DFT results

CrNb3Te6 in P6322 / r²SCAN+rVV10 / sizes of spin moments (with spin-orbit coupling, Cr): 3.34 μB / net spin moment (with spin-orbit coupling): 3.09 μB per formula unit
U$_2$(C$_2$O$_4$)F$_6$·2H$_2$O in C2/c, monoclinic / r²SCAN+U / sizes of spin moments (with spin-orbit coupling, U): 1.61 μB
KMgCrTe3 in P21/m / r²SCAN+rVV10 / sizes of spin moments (with spin-orbit coupling, Cr): 3.26 μB / net spin moment (with spin-orbit coupling): 3.01 μB per formula unit
Fe$_2$RhIr in P4/mmm, tetragonal / DFT-r2SCAN / sizes of spin moments (with spin-orbit coupling, Fe): 3.38 μB